With r2SCANh, we obtain for Cl3In (C2/m) a theoretical band gap of 5.01 eV.